Compound  Symmetry  Theory  n(0)  Optical permittivity ε_opt  Real part of the complex refractive index at 589 nm  Long-wavelength Δn  Refractive-index anisotropy at 589 nm  Abbe value
LiTlSrBr₄  P2₁/m  r2SCAN shifted to the HSE06 gap+SOC  1.91  3.65  1.97  0.070  0.077  23
FeScO₂Cl₂  Pmm2  r2SCAN+U+rVV10 shifted to the HSE06 gap  1.99  3.95  2.06  0.109  0.133  17